[r²SCAN + SOC] wurtzite-stannite Cu2HgSiSe4 (remark: The undoped crystal's own electrons and holes change the coefficient by 10 μV/K or more up to 10¹⁹ per cm³ at 600 K and up to 10²⁰ at 900 K, and the second set's often at heavier doping and lower temperature too. Those values, of which some even have their sign reversed, hang on the gap, and on giving electrons and holes the same relaxation time. r2SCAN usually makes a gap too narrow. HSE06 gives these bands a gap of 1.01 eV): undoped conductivity over relaxation time (c, 300 K) = 0.0050 ×10¹⁸ per Ω m s, undoped conductivity over relaxation time (c, 600 K) = 0.23 ×10¹⁸ per Ω m s, undoped conductivity over relaxation time (c, 900 K) = 1.0 ×10¹⁸ per Ω m s
[HSE06 + SOC] GeP2S6 (R3): undoped conductivity over relaxation time (900 K) = 0.00021 ×10¹⁸ per Ω m s
[HSE06 + SOC] Zn2TeSe (P-4m2): undoped conductivity over relaxation time (a, 900 K) = 6.5e-05 ×10¹⁸ per Ω m s, undoped conductivity over relaxation time (c, 900 K) = 6.4e-05 ×10¹⁸ per Ω m s
[r²SCAN + SOC] AgScSnS4 (Imma) (remark: The undoped crystal's own electrons and holes change the coefficient by 10 μV/K or more up to 10¹⁹ per cm³ at 600 K and up to 10²⁰ at 900 K, and the second set's often at heavier doping and lower temperature too. Those values, of which some even have their sign reversed, hang on the gap, and on giving electrons and holes the same relaxation time. r2SCAN usually makes a gap too narrow. HSE06 gives these bands a gap of 0.92 eV): undoped conductivity over relaxation time (a, 300 K) = 0.0015 ×10¹⁸ per Ω m s, undoped conductivity over relaxation time (a, 600 K) = 0.15 ×10¹⁸ per Ω m s, undoped conductivity over relaxation time (a, 900 K) = 0.84 ×10¹⁸ per Ω m s, undoped conductivity over relaxation time (b, 300 K) = 0.0016 ×10¹⁸ per Ω m s, undoped conductivity over relaxation time (b, 600 K) = 0.14 ×10¹⁸ per Ω m s, undoped conductivity over relaxation time (b, 900 K) = 0.80 ×10¹⁸ per Ω m s
[r²SCAN + SOC] Sc3RhC4 (C2/m) (remark: The undoped crystal's own electrons and holes change the coefficient by 10 μV/K or more up to 10²¹ per cm³ at 300 K, up to 10²¹ at 600 K and up to 10²¹ at 900 K, and the second set's often at heavier doping and lower temperature too. Those values hang on the overlap, and on giving electrons and holes the same relaxation time. r2SCAN can close a real gap): undoped conductivity over relaxation time (300 K) = 73 ×10¹⁸ per Ω m s, undoped conductivity over relaxation time (600 K) = 80 ×10¹⁸ per Ω m s, undoped conductivity over relaxation time (900 K) = 90 ×10¹⁸ per Ω m s
[HSE06 + SOC] AgMgGaTe3 (Cm): undoped conductivity over relaxation time (600 K) = 0.00038 ×10¹⁸ per Ω m s, undoped conductivity over relaxation time (900 K) = 0.018 ×10¹⁸ per Ω m s
[r²SCAN + SOC] CaAgP (P-62m) (remark: The undoped crystal's own electrons and holes change the coefficient by 10 μV/K or more up to 10¹⁸ per cm³ at 300 K, up to 10¹⁹ at 600 K and up to 10¹⁹ at 900 K, and the second set's often at heavier doping and lower temperature too. Those values hang on the gap, and on giving electrons and holes the same relaxation time. r2SCAN usually makes a gap too narrow. HSE06 gives these bands a gap of 0.18 eV): undoped conductivity over relaxation time (300 K) = 0.97 ×10¹⁸ per Ω m s, undoped conductivity over relaxation time (600 K) = 2.0 ×10¹⁸ per Ω m s, undoped conductivity over relaxation time (900 K) = 3.0 ×10¹⁸ per Ω m s
[r²SCAN + SOC] BaAl2P2 (P21/c) (remark: The undoped crystal's own electrons and holes change the coefficient by 10 μV/K or more up to 10¹⁸ per cm³ at 900 K, and the second set's often at heavier doping and lower temperature too. Those values hang on the gap, and on giving electrons and holes the same relaxation time. r2SCAN usually makes a gap too narrow. HSE06 gives these bands a gap of 1.56 eV): undoped conductivity over relaxation time (600 K) = 4.4e-05 ×10¹⁸ per Ω m s, undoped conductivity over relaxation time (900 K) = 0.0047 ×10¹⁸ per Ω m s
[HSE06 + SOC] Sc2S3 (C2/c): undoped conductivity over relaxation time (best conducting, 900 K) = 5e-05 ×10¹⁸ per Ω m s, undoped conductivity over relaxation time (second, 900 K) = 3.5e-05 ×10¹⁸ per Ω m s, undoped conductivity over relaxation time (third, 900 K) = 3e-05 ×10¹⁸ per Ω m s
[HSE06 + SOC] InGaAlSb3 (Imm2): undoped conductivity over relaxation time (600 K) = 0.0019 ×10¹⁸ per Ω m s, undoped conductivity over relaxation time (900 K) = 0.044 ×10¹⁸ per Ω m s
[HSE06 + SOC] LiSrSb (Pnma): undoped conductivity over relaxation time (600 K) = 0.00020 ×10¹⁸ per Ω m s, undoped conductivity over relaxation time (900 K) = 0.010 ×10¹⁸ per Ω m s
[HSE06 + SOC] CaAg2Te2 (P-3m1): undoped conductivity over relaxation time (900 K) = 0.00019 ×10¹⁸ per Ω m s
[r²SCAN + SOC] InSb2S4Cl (C2/m): undoped conductivity over relaxation time (900 K) = 0.00024 ×10¹⁸ per Ω m s
[r²SCAN + SOC] Sc2Te3 (P-31c) (remark: The undoped crystal's own electrons and holes change the coefficient by 10 μV/K or more up to 10¹⁸ per cm³ at 300 K, up to 10¹⁹ at 600 K and up to 10²⁰ at 900 K, and the second set's often at heavier doping and lower temperature too. Those values hang on the gap, and on giving electrons and holes the same relaxation time. r2SCAN usually makes a gap too narrow. HSE06 gives these bands a gap of 0.54 eV): undoped conductivity over relaxation time (300 K) = 0.082 ×10¹⁸ per Ω m s, undoped conductivity over relaxation time (600 K) = 1.3 ×10¹⁸ per Ω m s, undoped conductivity over relaxation time (900 K) = 3.9 ×10¹⁸ per Ω m s
[HSE06 + SOC] InAlTe2 (I4/mcm): undoped conductivity over relaxation time (a, 300 K) = 0.056 ×10¹⁸ per Ω m s, undoped conductivity over relaxation time (a, 600 K) = 0.82 ×10¹⁸ per Ω m s, undoped conductivity over relaxation time (a, 900 K) = 2.5 ×10¹⁸ per Ω m s, undoped conductivity over relaxation time (c, 300 K) = 0.023 ×10¹⁸ per Ω m s, undoped conductivity over relaxation time (c, 600 K) = 0.41 ×10¹⁸ per Ω m s, undoped conductivity over relaxation time (c, 900 K) = 1.5 ×10¹⁸ per Ω m s
[r²SCAN + SOC] GeAs2Se4 (R-3m) (remark: The undoped crystal's own electrons and holes change the coefficient by 10 μV/K or more up to 10¹⁸ per cm³ at 600 K and up to 10¹⁹ at 900 K, and the second set's often at heavier doping and lower temperature too. Those values, of which some even have their sign reversed, hang on the gap, and on giving electrons and holes the same relaxation time. r2SCAN usually makes a gap too narrow. HSE06 gives these bands a gap of 0.75 eV): undoped conductivity over relaxation time (a, 300 K) = 7.6e-05 ×10¹⁸ per Ω m s, undoped conductivity over relaxation time (a, 600 K) = 0.066 ×10¹⁸ per Ω m s, undoped conductivity over relaxation time (a, 900 K) = 0.82 ×10¹⁸ per Ω m s, undoped conductivity over relaxation time (c, 300 K) = 4.5e-05 ×10¹⁸ per Ω m s, undoped conductivity over relaxation time (c, 600 K) = 0.037 ×10¹⁸ per Ω m s, undoped conductivity over relaxation time (c, 900 K) = 0.44 ×10¹⁸ per Ω m s
[HSE06 + SOC] CaMgGe (Pnma): undoped conductivity over relaxation time (c, 600 K) = 0.39 ×10¹⁸ per Ω m s, undoped conductivity over relaxation time (c, 900 K) = 1.7 ×10¹⁸ per Ω m s
[HSE06 + SOC] Bi2Se2S (Immm): undoped conductivity over relaxation time (a, 300 K) = 0.049 ×10¹⁸ per Ω m s, undoped conductivity over relaxation time (a, 600 K) = 0.51 ×10¹⁸ per Ω m s, undoped conductivity over relaxation time (a, 900 K) = 1.8 ×10¹⁸ per Ω m s, undoped conductivity over relaxation time (b, 300 K) = 0.50 ×10¹⁸ per Ω m s, undoped conductivity over relaxation time (b, 600 K) = 4.2 ×10¹⁸ per Ω m s, undoped conductivity over relaxation time (b, 900 K) = 12 ×10¹⁸ per Ω m s
[r²SCAN + SOC] YCu2ScO2Se2 (P4mm) (remark: The undoped crystal's own electrons and holes change the coefficient by 10 μV/K or more up to 10¹⁸ per cm³ at 900 K, and the second set's often at heavier doping and lower temperature too. Those values hang on the gap, and on giving electrons and holes the same relaxation time. r2SCAN usually makes a gap too narrow. HSE06 gives these bands a gap of 2.10 eV): undoped conductivity over relaxation time (a, 600 K) = 2.3e-05 ×10¹⁸ per Ω m s, undoped conductivity over relaxation time (a, 900 K) = 0.0033 ×10¹⁸ per Ω m s, undoped conductivity over relaxation time (c, 600 K) = 2.3e-05 ×10¹⁸ per Ω m s, undoped conductivity over relaxation time (c, 900 K) = 0.0031 ×10¹⁸ per Ω m s
[r²SCAN + SOC] Y3Ag3TeS8 (R-3m): undoped conductivity over relaxation time (900 K) = 0.00070 ×10¹⁸ per Ω m s
[r²SCAN + SOC] Hf2Ni2GaSb (I-42d) (remark: The undoped crystal's own electrons and holes change the coefficient by 10 μV/K or more up to 10¹⁹ per cm³ at 600 K and up to 10²⁰ at 900 K, and the second set's often at heavier doping and lower temperature too. Those values, of which some even have their sign reversed, hang on the gap, and on giving electrons and holes the same relaxation time. HSE06 gives these bands a gap of 0.50 eV): undoped conductivity over relaxation time (a, 300 K) = 0.00012 ×10¹⁸ per Ω m s, undoped conductivity over relaxation time (a, 600 K) = 0.067 ×10¹⁸ per Ω m s, undoped conductivity over relaxation time (a, 900 K) = 0.73 ×10¹⁸ per Ω m s, undoped conductivity over relaxation time (c, 300 K) = 8e-05 ×10¹⁸ per Ω m s, undoped conductivity over relaxation time (c, 600 K) = 0.056 ×10¹⁸ per Ω m s, undoped conductivity over relaxation time (c, 900 K) = 0.63 ×10¹⁸ per Ω m s
[r²SCAN + SOC] PbTe (P6_3/mmc) (remark: The undoped crystal's own electrons and holes change the coefficient by 10 μV/K or more up to 10²⁰ per cm³ at 300 K, up to 10²¹ at 600 K and up to 10²¹ at 900 K, and the second set's often at heavier doping and lower temperature too. Those values hang on the overlap, and on giving electrons and holes the same relaxation time. r2SCAN can close a real gap. HSE06 gives these bands no gap): undoped conductivity over relaxation time (a, 300 K) = 7.9 ×10¹⁸ per Ω m s, undoped conductivity over relaxation time (a, 600 K) = 12 ×10¹⁸ per Ω m s, undoped conductivity over relaxation time (a, 900 K) = 17 ×10¹⁸ per Ω m s, undoped conductivity over relaxation time (c, 600 K) = 29 ×10¹⁸ per Ω m s, undoped conductivity over relaxation time (c, 900 K) = 42 ×10¹⁸ per Ω m s
[HSE06 + SOC] TeSe2 (R-3m): undoped conductivity over relaxation time (a, 300 K) = 0.017 ×10¹⁸ per Ω m s, undoped conductivity over relaxation time (a, 600 K) = 0.57 ×10¹⁸ per Ω m s, undoped conductivity over relaxation time (a, 900 K) = 2.3 ×10¹⁸ per Ω m s, undoped conductivity over relaxation time (c, 300 K) = 0.013 ×10¹⁸ per Ω m s, undoped conductivity over relaxation time (c, 600 K) = 0.33 ×10¹⁸ per Ω m s, undoped conductivity over relaxation time (c, 900 K) = 1.1 ×10¹⁸ per Ω m s
[r²SCAN + SOC] CaZnAsF (P4/nmm): undoped conductivity over relaxation time (a, 900 K) = 0.0025 ×10¹⁸ per Ω m s, undoped conductivity over relaxation time (c, 900 K) = 0.00013 ×10¹⁸ per Ω m s